rev-vdW-DF2 predicts that Sb2NaTe4 [P3m1] has a unit cell volume of 232.1 Å³ and a number of atoms in the cell of 7.
DFT-r2SCAN gives Co2NiGa [F-43m] a unit cell volume of 185.8 Å³ and a number of atoms in the cell of 16.
DFT-r2SCAN predicts that Sr3Ga2O6 [P2_1/c] has a volume of the conventional unit cell (22 atoms) of 353.5 Å³.
DFT-PBEsol gives BaClBr [Pnma] a volume of the conventional unit cell of 387.1 Å³ and a number of atoms in the cell of 12.
MACE-MPA-0 (machine-learned potential) gives CaMgCu2Sb2 [P-3m1] a unit cell volume (6 atoms) of 129.5 Å³.
Stillinger-Weber (force field) gives Hg2Zn3SeTe4 [Cm] a unit cell volume of 586.4 Å³ and a number of atoms in the cell of 20.
DFT-r2SCAN gives delafossite InAgO2 [R-3m] a cell volume V (hexagonal axes, Z = 3) of 177.7 Å³.
r2SCAN+rVV10 gives Li5Fe3S7 [R3] a unit-cell volume (hexagonal axes, 45 atoms) of 854.1 Å³ and a volume per atom of 18.98 Å³.
GFN1-xTB (tight binding) predicts that ordered Sn0.25Ge0.75 [P3m1] has a volume of the conventional unit cell of 104.5 Å³ and a number of atoms in the cell of 4.
r2SCAN+rVV10 gives Sr2Ca2Mg [I4/mmm] a conventional cell volume of 428.6 Å³ and a number of atoms in the cell of 10.
HSE06+D3(BJ) gives Nb2SO3 [Pm] a unit-cell volume of 84.49 Å³ and a number of formula units Z of 1.
DFT-r2SCAN gives CuTaCl6 [R3] a cell volume (hexagonal axes, 24 atoms) of 601.2 Å³ and a volume per atom of 25.05 Å³.
DFT-r2SCAN gives ScBeSi [P-6m2] a volume of the unit cell (3 atoms) of 45.30 Å³ and a volume per atom of 15.10 Å³.
DFT-r2SCAN gives Ca3Ag8Al [R3m] a unit cell volume (hexagonal axes, 36 atoms) of 753.5 Å³.
DFT-r2SCAN gives Ba2Ca2Al15 [R-3m] a unit-cell volume (hexagonal axes) of 1197 Å³ and a number of formula units Z of 3.
revPBE gives CrSb2 (chromium diantimonide) [Pnnm] a conventional cell volume (Z = 2) of 141.7 Å³.
DFT-PBEsol gives ZrTeH2 [R3m] a volume of the unit cell (hexagonal axes, Z = 3) of 164.5 Å³.
DFT-r2SCAN predicts that RbInGeCl6 [P-1] has a unit-cell volume of 1068 Å³, a number of atoms in the cell of 36 and a volume per atom of 29.68 Å³.
SevenNet-0 (machine-learned potential) gives rock-salt ScN [Fm-3m] a unit cell volume (Z = 4) of 91.88 Å³.
r2SCAN+U+rVV10 predicts that Tl2NiI6 [C2/m] has a unit cell volume (18 atoms) of 624.1 Å³.
DFT-PBEsol gives Mg2Y3Hf [P4/mmm] a unit cell volume (6 atoms) of 158.3 Å³.
DFT-r2SCAN gives Nb3Mn8Zn [Cm] a volume of the conventional unit cell of 345.1 Å³, a number of formula units Z of 2 and a volume per atom of 14.38 Å³.
DFT-HSE06 gives In4GeSe4 [Pa-3] a conventional cell volume (Z = 8) of 2056 Å³ and a volume per atom of 28.55 Å³.
HSEsol predicts that ScCdSn [Cmcm] has a volume of the unit cell of 260.4 Å³, a number of formula units Z of 4 and a volume per atom of 21.70 Å³.
DFT-PBEsol gives ThCr2Si2-type LaNi2As2 a cell volume (10 atoms) of 167.2 Å³.
DFT-r2SCAN gives BaGe [Cmcm] a unit cell volume of 264.8 Å³ and a number of atoms in the cell of 8.
DFT-PBEsol gives Zr3Cu2AlN [Fd-3m] a conventional cell volume (112 atoms) of 1679 Å³.
DFT-HSE06 predicts that Cs2RhClBr5 [I4mm] has a cell volume (18 atoms) of 640.2 Å³.
DFT-PBEsol gives Pt8In [I4/mmm] a conventional cell volume (Z = 2) of 277.4 Å³ and a volume per atom of 15.41 Å³.
DFT-r2SCAN gives Nb2Ru5Ge [Pbam] a unit cell volume of 232.3 Å³ and a number of atoms in the cell of 16.
AM05 predicts that ZnCd5Te6 [R3] has a volume of the unit cell (hexagonal axes) of 1218 Å³ and a number of formula units Z of 3.
DFT-r2SCAN predicts that Pd4AgGa [Cmmm] has a unit cell volume (12 atoms) of 181.1 Å³.